First-principles data

At the DFT-PBEsol level, Zn2In3MnS8 in R-3m (remark: another spin order may be lower) shows a net magnetic moment of 4.00 μB/formula unit.

At the LDA (VWN) level, Co4CuIn in F-43m (remark: another spin order may be lower) shows a net magnetic moment of 5.63 μB per formula unit.

At the DFT-PBE level, B1 sodium hydride shows a M_tot per f.u. of 0.00 μ_B.

At the DFT-r2SCAN level, RbFeMoO5 in P2_1 shows a M_tot per f.u. of 0.00 μ_B.

According to r2SCAN+U, Al4Mo2O9 in P-3c1 has a total magnetic moment of 0.00 μB per formula unit.

At the r2SCAN+rVV10 level, Zn2SiTe4 in I-42m shows a net magnetic moment of 0.00 μB per formula unit.

According to DFT-r2SCAN, BaSi2 in P6/mmm has a M_tot per f.u. of 0.00 μ_B.

According to r2SCAN+rVV10, BaAl2TiO6 in C2/m has a total magnetic moment per formula unit of 0.00 μB.

According to DFT-r2SCAN, EuAgP in P63/mmc has a total magnetic moment per formula unit of 7.00 μB.

At the DFT-r2SCAN level, Li8Sb2O9 in P-1 shows a M_tot per f.u. of 0.00 μ_B.

According to DFT-r2SCAN, B20 chromium monogermanide in P2_13 (remark: other calculations of this phase find no net moment) has a magnetic moment of 1.95 μB per formula unit.

At the DFT-r2SCAN level, ZrNiSb in Pnma shows a net magnetic moment of 0.00 μB/formula unit.

According to HLE16, In2MnZr2S6 in C2/m (remark: other calculations of this phase find no net moment) has a net magnetic moment of 5.00 μB/formula unit.

At the r2SCAN+U level, cesium manganese chloride (CsMnCl3) in P6_3/mmc shows a magnetic moment per formula unit of 0.00 μB.

According to DFT (LDA), LaMn2AlGaC in P4mm (remark: another spin order may be lower) has a net magnetic moment of 1.57 μB per formula unit.

At the DFT-r2SCAN level, Zr5Pb3 in P6_3/mcm shows a net moment per formula unit of 0.00 μB.